Within DFT (r2SCAN), Au4ZnIn2Sn3 (P3m1) is found to have an interband contribution to ε2 at 3 eV of 8.8 and an interband contribution to ε2 at 5 eV of 4.0. PdAu2Sn2 (C2/c, monoclinic) was studied in DFT (r2SCAN), where its interband contribution to ε2 at 3 eV equals 11 and its interband contribution to ε2 at 5 eV equals 5.8. Sc5MgAl6 (Immm) was studied in DFT (r2SCAN), where its interband contribution to ε2 at 0.5 eV equals 50, its interband contribution to ε2 at 0.75 eV equals 26, its interband contribution to ε2 at 1 eV equals 21, its interband contribution to ε2 at 1.25 eV equals 28, its interband contribution to ε2 at 1.5 eV equals 34 and its interband contribution to ε2 at 2 eV equals 27. Within DFT (r2SCAN), Y6GaSe3S2 (C2/m, monoclinic) is found to have an interband contribution to ε2 at 0.5 eV of 20, an interband contribution to ε2 at 0.75 eV of 11, an interband contribution to ε2 at 1 eV of 7.1, an interband contribution to ε2 at 1.25 eV of 6.4, an interband contribution to ε2 at 1.5 eV of 8.6 and an interband contribution to ε2 at 2 eV of 6.6. Within r2SCAN+rVV10, La8Si3Te4S (R-3m, rhombohedral) is found to have an interband contribution to ε2 at 3 eV of 8.4 and an interband contribution to ε2 at 5 eV of 8.3. Within DFT (r2SCAN), PdSn (P63/mmc, hexagonal) is found to have an interband contribution to ε2 at 3 eV of 8.8 and an interband contribution to ε2 at 5 eV of 6.3. Sr2RhPt3Zn4 (P-4m2, tetragonal) was studied in DFT (r2SCAN), where its interband contribution to ε2 at 3 eV equals 11 and its interband contribution to ε2 at 5 eV equals 4.6. Y6SnP2Se3 (C2/m, monoclinic) was studied in DFT (r2SCAN), where its interband contribution to ε2 at 0.5 eV equals 16, its interband contribution to ε2 at 0.75 eV equals 7.0, its interband contribution to ε2 at 1 eV equals 5.3, its interband contribution to ε2 at 1.25 eV equals 4.7, its interband contribution to ε2 at 1.5 eV equals 6.1 and its interband contribution to ε2 at 2 eV equals 6.8. YPd4Ge (Pmma, orthorhombic) was studied in DFT (r2SCAN), where its interband contribution to ε2 at 3 eV equals 14 and its interband contribution to ε2 at 5 eV equals 5.9. Within DFT (r2SCAN), Sr2Pt3Au4 (Fmmm) is found to have an interband contribution to ε2 at 3 eV of 10 and an interband contribution to ε2 at 5 eV of 5.4. NaTlN (C2/m, monoclinic) was studied in DFT (r2SCAN), where its interband contribution to ε2 at 3 eV equals 4.4 and its interband contribution to ε2 at 5 eV equals 1.5. Within DFT (r2SCAN), Ti3Pd12Ag (P4/mmm) is found to have an interband contribution to ε2 at 3 eV of 24 and an interband contribution to ε2 at 5 eV of 6.1.